BaTl2Bi in Fm-3m, wavelength: 300, thickness: 10 by PBEsol, from the optical spectrum => Drude plasma energy ħω_p 5.23 eV
SrBiI in P4/nmm by r2SCAN+rVV10, from the optical spectrum => Drude plasma energy ħω_p 5.06 eV
ThRh3C in Pm-3m by r2SCAN, from the optical spectrum => Drude plasma energy ħω_p 3.37 eV
Mg2Pt2Al in I4/mmm, wavelength: 633, thickness: 10 by r2SCAN, from the optical spectrum => Drude plasma energy ħω_p 6.67 eV
LiSrPo3 in Cmcm by r2SCAN+rVV10, from the optical spectrum => Drude plasma energy ħω_p 5.92 eV
GaHfTa2N2 in P63/mmc by r2SCAN, from the optical spectrum => Drude plasma energy ħω_p 4.31 eV
PbSnTe4 in P-3m1 by r2SCAN+rVV10, from the optical spectrum => Drude plasma energy ħω_p 2.46 eV
Li15Ge4 in I-43d by r2SCAN, from the optical spectrum => Drude plasma energy ħω_p 1.69 eV
ZrBi in Pm-3m by r2SCAN+rVV10, from the optical spectrum => Drude plasma energy ħω_p 5.44 eV
Pd3Pt2ZnSe in Pmm2, wavelength: 633, thickness: 10 by PBEsol, from the optical spectrum => Drude plasma energy ħω_p 2.18 eV
Mg6Hg5 in Ibam by r2SCAN, from the optical spectrum => Drude plasma energy ħω_p 5.48 eV
Y3Al2 in P4/mbm, wavelength: 633, thickness: 10 by PBEsol, from the optical spectrum => Drude plasma energy ħω_p 2.53 eV
Ca2MgIn3 in P4/mmm by r2SCAN, from the optical spectrum => Drude plasma energy ħω_p 6.14 eV
KHfS2 in R-3m, wavelength: 633, thickness: 10 by PBE, from the optical spectrum => Drude plasma energy ħω_p 3.85 eV
KMgHg2P in P4/nmm by r2SCAN+rVV10, from the optical spectrum => Drude plasma energy ħω_p 3.37 eV
BaSr in Pm-3m, wavelength: 633, thickness: 10 by r2SCAN, from the optical spectrum => Drude plasma energy ħω_p 2.33 eV
Li2C6I in R3m by r2SCAN+rVV10, from the optical spectrum => Drude plasma energy ħω_p 4.30 eV
Mg5B in P6/mmm, wavelength: 250, thickness: 10 by PBE, from the optical spectrum => Drude plasma energy ħω_p 5.18 eV
Li2AgGa3 in I41/amd by r2SCAN, from the optical spectrum => Drude plasma energy ħω_p 5.56 eV
BaNb4O6 in P4/mmm by r2SCAN, from the optical spectrum => Drude plasma energy ħω_p 3.29 eV
MgCdAs in F-43m, wavelength: 800, thickness: 10 by PBEsol, from the optical spectrum => Drude plasma energy ħω_p 5.85 eV
YHf3S6 in C2/m by r2SCAN, from the optical spectrum => Drude plasma energy ħω_p 4.23 eV
tantalum carbosulfide in P63/mmc by r2SCAN, from the optical spectrum => Drude plasma energy ħω_p 2.27 eV
lutetium monotelluride in P-6m2 by r2SCAN+rVV10, from the optical spectrum => Drude plasma energy ħω_p 2.95 eV